Computed values

PBE+D3(BJ) predicts that WSSe (P-6m2, no. 187) has a unit cell volume (Z = 4) of 222.8 Å³.
MACE-MPA-0 (machine-learned potential) gives AgZnInTe3 (Cm) a volume of the conventional unit cell (12 atoms) of 398.3 Å³.
r2SCAN+rVV10 gives SnGeSe2 (P4/mmm, no. 123) a unit cell volume of 97.76 Å³ and a number of formula units Z of 1.
MACE-MPA-0 (machine-learned potential) gives Nb3WSi2C6 (P3m1, no. 156) a volume of the unit cell (Z = 1) of 152.9 Å³ and a volume per atom of 12.74 Å³.